Simulation summary

Within MEAM (force field), CaF2-type platinum dialuminide ([001]–[110] shear strain: +1.12%) is found to have a lowest optical phonon at the zone centre (negative if imaginary) of 336.3 cm⁻¹.
Within SevenNet-0 (machine-learned potential), RuLaBa₂O₆ (space group R3̄) (+1.5% (0001) biaxial strain, out-of-plane dimension fixed) (remark: not the ground state) is found to have a lowest optical phonon at the zone centre (negative if imaginary) of 45.72 cm⁻¹.
Within DFT-PBEsol, AlMn₃ (space group Fm3̄m) (remark: not the ground state) is found to have a lowest optical phonon at the zone centre (negative if imaginary) of 190.6 cm⁻¹.
Within SevenNet-0 (machine-learned potential), SnIn₂STe₂ (space group P3m1) (at the lattice parameters of In₂GeSTe₂) is found to have a lowest optical phonon at the zone centre (negative if imaginary) of 30.70 cm⁻¹.
InNaRb₂I₄ (space group P2/m) was studied in DFT-PBEsol, where its lowest optical phonon at the zone centre (negative if imaginary) equals 22.81 cm⁻¹, its mean electronic relative permittivity equals 3.770 and its long-wavelength refractive index (mean over directions) equals 1.942.
Ti5In (space group Amm2) was studied in MACE-MPA-0 (machine-learned potential), where its lowest optical phonon at the zone centre (negative if imaginary) equals 56.13 cm⁻¹.
Within DFT-r2SCAN, CuSrO₆I (space group P312) ([11̄00] axis strained uniaxially by +0.75%) is found to have a lowest optical phonon at the zone centre (negative if imaginary) of 122.6 cm⁻¹.
Within DFT-r2SCAN, Bi₄Rh₄TiHf₃ (space group P4̄3m) is found to have a lowest optical phonon at the zone centre (negative if imaginary) of 70.18 cm⁻¹.